First-principles data

Sr on Zr's site next to interstitial H in monoclinic ZrO2 (space group P21/c) was studied in r2SCAN meta-GGA (remark: the host may rearrange around Sr_Zr–H_i(+1)), where its transition level ε(1+/1−) measured from the VBM equals 0.35 eV.

Tellurium on the aluminum site (Te_Al) in CaAl2Te4 (space group P4/nbm) (2d position, fractional coordinates 0.75, 0.25, 0.5) was studied in r2SCAN+rVV10 with HSE06 band edges, where its transition level ε(1+/0) measured from the VBM equals 0.99 eV, its donor ionization energy (1+/0) equals 0.98 eV, its acceptor ionization energy (0/1−) equals 1.39 eV, its transition level ε(0/1−) measured down from the CBM equals 0.59 eV, its transition level ε(1−/3−) measured from the VBM equals 1.89 eV and its transition level ε(1−/3−) measured down from the CBM equals 0.09 eV.

Sb on Sn's site in BiSnBS4 (space group P21) was studied in HSE06 hybrid DFT, where its transition level ε(1+/1−) measured from the VBM equals 1.50 eV and its transition level ε(1+/1−) measured down from the CBM equals 0.56 eV.

An aluminum atom occupying a germanium lattice site (Al_Ge) in Hg2GeO4 (space group Fddd) was studied in r2SCAN+rVV10 with HSE06 band edges (remark: further charges may be stable), where its acceptor ionization energy (0/1−) equals 0.75 eV and its transition level ε(0/1−) measured down from the CBM equals 1.54 eV.

Mg vacancy in MgSnAsP (space group I212121) was studied in r2SCAN+rVV10 with HSE06 band edges, where its transition level ε(2+/1+) measured from the VBM equals 0.41 eV, its transition level ε(2+/1+) measured down from the CBM equals 1.30 eV, its transition level ε(1+/0) measured from the VBM equals 0.65 eV, its donor ionization energy (1+/0) equals 1.06 eV, its transition level ε(0/2−) measured from the VBM equals 0.83 eV and its transition level ε(0/2−) measured down from the CBM equals 0.89 eV.

A hafnium atom occupying an aluminum lattice site paired with an aluminum-site vacancy (Hf_Al–V_Al) in theta-Al2O3 (space group C2/m) was studied in HSE06 hybrid DFT, where its transition level ε(1+/0) measured from the VBM equals 0.92 eV, its donor ionization energy (1+/0) equals 5.65 eV, its acceptor ionization energy (0/1−) equals 1.32 eV, its transition level ε(0/1−) measured down from the CBM equals 5.25 eV, its transition level ε(1−/2−) measured from the VBM equals 1.94 eV and its transition level ε(1−/2−) measured down from the CBM equals 4.63 eV.

Within r2SCAN with HSE06 band edges, a nitrogen atom occupying an oxygen lattice site (N_O) in cubic spinel ZnGa2O4 is found to have a transition level ε(3+/2+) measured from the VBM of 0.60 eV and a transition level ε(3+/2+) measured down from the CBM of 3.80 eV.

Within DD-RSH-CAM, a sulfur-site vacancy (V_S) in K3PaSn2S6 (space group C2/m) (lattice site 4i, frac. coords [0.26, 0, 0.71]) is found to have a transition level ε(2+/1+) measured from the VBM of 0.62 eV and a transition level ε(2+/1+) measured down from the CBM of 2.03 eV.

Within r2SCAN with HSE06 band edges, gallium on the vanadium site (Ga_V) in GaVO4 (space group C2/m) (remark: further charges may be stable) is found to have an acceptor ionization energy (0/1−) of 0.96 eV, a transition level ε(0/1−) measured down from the CBM of 2.75 eV, a transition level ε(1−/2−) measured from the VBM of 1.79 eV and a transition level ε(1−/2−) measured down from the CBM of 1.92 eV.

Within HSE06 hybrid DFT, a tin-site vacancy (V_Sn) in Ca2PtSnO6 (space group P21/c) (remark: further charges may be stable) is found to have a transition level ε(2−/3−) measured from the VBM of 0.91 eV, a transition level ε(2−/3−) measured down from the CBM of 1.84 eV, a transition level ε(3−/4−) measured from the VBM of 1.29 eV and a transition level ε(3−/4−) measured down from the CBM of 1.46 eV.

Within HSE06 hybrid DFT, a zirconium atom occupying an yttrium lattice site (Zr_Y) in yttrium aluminium monoclinic (Y4Al2O9) (atomic position 4e: 0.28, 0.09, 0.81) (remark: further charges may be stable) is found to have a transition level ε(1+/1−) measured from the VBM of 5.39 eV and a transition level ε(1+/1−) measured down from the CBM of 0.74 eV.

A phosphorus atom occupying a silicon lattice site (P_Si) in diopside (CaMgSi2O6) (space group C2/c) was studied in r2SCAN with HSE06 band edges (remark: further charges may be stable), where its transition level ε(1+/1−) measured from the VBM equals 5.01 eV and its transition level ε(1+/1−) measured down from the CBM equals 2.00 eV.

Within r2SCAN meta-GGA, a magnesium atom occupying a hafnium lattice site paired with a silicon atom occupying a hafnium lattice site (Mg_Hf–Si_Hf) in baddeleyite-type HfO2 (remark: the host may rearrange around Mg_Hf–Si_Hf(0)) is found to have a transition level ε(0/2−) measured from the VBM of 0.82 eV.

An interstitial hydrogen atom (H_i) in TeO2 (space group C2/c) was studied in r2SCAN+rVV10 with HSE06 band edges, where its transition level ε(1+/0) measured from the VBM equals 2.63 eV and its donor ionization energy (1+/0) equals 1.14 eV.

A rhodium atom occupying an indium lattice site (Rh_In) in ZnInGaO4 (space group R3m) was studied in DD-RSH-CAM (remark: further charges may be stable), where its transition level ε(4+/1+) measured from the VBM equals 0.80 eV, its transition level ε(4+/1+) measured down from the CBM equals 3.67 eV, its transition level ε(1+/0) measured from the VBM equals 1.95 eV and its donor ionization energy (1+/0) equals 2.52 eV.

Within HSE06 hybrid DFT, a nitrogen atom occupying an oxygen lattice site (N_O) in BaAl4O7 (space group Pmn21) (4b site (0.22, 0.86, 0.33)) is found to have a transition level ε(3+/2+) measured from the VBM of 1.13 eV, a transition level ε(3+/2+) measured down from the CBM of 4.93 eV, an acceptor ionization energy (0/1−) of 2.42 eV and a transition level ε(0/1−) measured down from the CBM of 3.64 eV.

A cobalt atom occupying a scandium lattice site (Co_Sc) in spinel CdSc2Se4 was studied in HSE06 hybrid DFT, where its acceptor ionization energy (0/1−) equals 0.18 eV and its transition level ε(0/1−) measured down from the CBM equals 1.17 eV.

Within r2SCAN with HSE06 band edges, a magnesium atom occupying an aluminum lattice site (Mg_Al) in Al2CS (space group I-42d) (remark: further charges may be stable) is found to have an acceptor ionization energy (0/1−) of 1.10 eV and a transition level ε(0/1−) measured down from the CBM of 1.43 eV.

Al on Ti's site in Hf7TiO16 (space group P1) was studied in HSE06 hybrid DFT, where its acceptor ionization energy (0/1−) equals 1.00 eV and its transition level ε(0/1−) measured down from the CBM equals 3.75 eV.

Within r2SCAN with HSE06 band edges, a copper atom occupying a titanium lattice site (Cu_Ti) in Pb2ZrTiO6 (space group R3m) is found to have a transition level ε(1−/2−) measured from the VBM of 1.48 eV, a transition level ε(1−/2−) measured down from the CBM of 2.40 eV, a transition level ε(2−/3−) measured from the VBM of 2.55 eV and a transition level ε(2−/3−) measured down from the CBM of 1.33 eV.

Tellurium on the phosphorus site (Te_P) in AgIn3P2Te2 (space group P-4m2) was studied in DD-RSH-CAM, where its transition level ε(1+/0) measured from the VBM equals 0.84 eV and its donor ionization energy (1+/0) equals 0.00 eV.

K on Ba's site in BaZnP2O7 (space group P-1) was studied in r2SCAN with HSE06 band edges (remark: further charges may be stable), where its acceptor ionization energy (0/1−) equals 1.49 eV and its transition level ε(0/1−) measured down from the CBM equals 5.02 eV.

An interstitial copper atom (Cu_i) in cristobalite-type BPO4 was studied in HSE06 hybrid DFT (remark: further charges may be stable), where its transition level ε(2+/1+) measured from the VBM equals 2.00 eV and its transition level ε(2+/1+) measured down from the CBM equals 7.52 eV.

Mg on Cu's site in YCuTe2 (space group P3m1) was studied in HSE06 hybrid DFT, where its transition level ε(1+/0) measured from the VBM equals 1.10 eV and its donor ionization energy (1+/0) equals 0.03 eV.